P-type carriers in GaAl2As3 (space group Cc, monoclinic) was studied in HSE06 with spin–orbit coupling, where its maximum power factor divided by relaxation time at 300 K equals 8.8 ×10¹⁰ W/(m K² s), its maximum power factor divided by relaxation time at 600 K equals 33 ×10¹⁰ W/(m K² s) and its maximum power factor divided by relaxation time at 900 K equals 63 ×10¹⁰ W/(m K² s). CB electrons in NaTbS2 (space group R-3m, rhombohedral) was studied in HSE06 hybrid DFT, where its maximum power factor divided by relaxation time at 300 K equals 12 ×10¹⁰ W/(m K² s), its maximum power factor divided by relaxation time at 600 K equals 33 ×10¹⁰ W/(m K² s) and its maximum power factor divided by relaxation time at 900 K equals 60 ×10¹⁰ W/(m K² s). Holes in PbLa3VO8 (space group Cmcm) was studied in r2SCAN with spin–orbit coupling, where its maximum power factor divided by relaxation time at 300 K equals 11 ×10¹⁰ W/(m K² s), its maximum power factor divided by relaxation time at 600 K equals 16 ×10¹⁰ W/(m K² s) and its maximum power factor divided by relaxation time at 900 K equals 17 ×10¹⁰ W/(m K² s). Within HSE06 with spin–orbit coupling, holes in La2Be2O5 (space group C2/c) is found to have a maximum power factor divided by relaxation time at 300 K of 11 ×10¹⁰ W/(m K² s), a maximum power factor divided by relaxation time at 600 K of 26 ×10¹⁰ W/(m K² s) and a maximum power factor divided by relaxation time at 900 K of 35 ×10¹⁰ W/(m K² s). P-type carriers in Ba3Si6O12N2 (space group P-3, trigonal) was studied in r2SCAN with spin–orbit coupling, where its maximum power factor divided by relaxation time at 300 K equals 11 ×10¹⁰ W/(m K² s), its maximum power factor divided by relaxation time at 600 K equals 15 ×10¹⁰ W/(m K² s) and its maximum power factor divided by relaxation time at 900 K equals 13 ×10¹⁰ W/(m K² s). Within r2SCAN with spin–orbit coupling, p-type carriers in Ba2CaIn2As4 (space group C2/m, monoclinic) (remark: The undoped crystal's own electrons and holes change the coefficient by 10 μV/K or more up to 10¹⁹ per cm³ at 600 K and up to 10¹⁹ at 900 K, and the second set's often at heavier doping and lower temperature too. Those values, of which some even have their sign reversed, hang on the gap, and on giving electrons and holes the same relaxation time. r2SCAN usually makes a gap too narrow. HSE06 gives these bands a gap of 0.76 eV) is found to have a maximum power factor divided by relaxation time at 300 K of 14 ×10¹⁰ W/(m K² s), a maximum power factor divided by relaxation time at 600 K of 30 ×10¹⁰ W/(m K² s) and a maximum power factor divided by relaxation time at 900 K of 43 ×10¹⁰ W/(m K² s). Within HSE06 with spin–orbit coupling, CB electrons in stannite copper zinc tin sulfide is found to have a maximum power factor per unit relaxation time (PF/τ) for Seebeck magnitudes ≥ 100 μV/K at 300 K of 1.6 ×10¹⁰ W/(m K² s), a maximum power factor per unit relaxation time (PF/τ) for Seebeck magnitudes ≥ 100 μV/K at 600 K of 4.5 ×10¹⁰ W/(m K² s) and a maximum power factor per unit relaxation time (PF/τ) for Seebeck magnitudes ≥ 100 μV/K at 900 K of 20 ×10¹⁰ W/(m K² s). CB electrons in BaLa2MgO5 (space group Immm, orthorhombic) was studied in HSE06 with spin–orbit coupling, where its maximum power factor divided by relaxation time at 300 K equals 4.9 ×10¹⁰ W/(m K² s), its maximum power factor divided by relaxation time at 600 K equals 16 ×10¹⁰ W/(m K² s) and its maximum power factor divided by relaxation time at 900 K equals 28 ×10¹⁰ W/(m K² s). CB electrons in AgSn2TeS3 (space group R-3m, rhombohedral) was studied in HSE06 with spin–orbit coupling, where its maximum power factor divided by relaxation time at 300 K equals 10 ×10¹⁰ W/(m K² s), its maximum power factor divided by relaxation time at 600 K equals 26 ×10¹⁰ W/(m K² s) and its maximum power factor divided by relaxation time at 900 K equals 44 ×10¹⁰ W/(m K² s). Within r2SCAN with spin–orbit coupling, CB electrons in Ba2BiAlO6 (space group Fm-3m, cubic) (remark: The undoped crystal's own electrons and holes change the coefficient by 10 μV/K or more up to 10¹⁸ per cm³ at 600 K and up to 10¹⁹ at 900 K, and the second set's often at heavier doping and lower temperature too. Those values hang on the gap, and on giving electrons and holes the same relaxation time. r2SCAN usually makes a gap too narrow. HSE06 gives these bands a gap of 1.24 eV) is found to have a maximum power factor divided by relaxation time at 300 K of 1.4 ×10¹⁰ W/(m K² s), a maximum power factor divided by relaxation time at 600 K of 4.0 ×10¹⁰ W/(m K² s) and a maximum power factor divided by relaxation time at 900 K of 7.1 ×10¹⁰ W/(m K² s). Within HSE06 with spin–orbit coupling, p-type carriers in cristobalite-like germanium diselenide (space group I-42d, tetragonal) is found to have a maximum power factor per unit relaxation time (PF/τ) for Seebeck magnitudes ≥ 100 μV/K at 300 K of 6.4 ×10¹⁰ W/(m K² s). Within r2SCAN with spin–orbit coupling, electrons in Ga4SnO7 (space group Pmn21) is found to have a maximum power factor divided by relaxation time at 300 K of 3.9 ×10¹⁰ W/(m K² s), a maximum power factor divided by relaxation time at 600 K of 9.8 ×10¹⁰ W/(m K² s) and a maximum power factor divided by relaxation time at 900 K of 17 ×10¹⁰ W/(m K² s).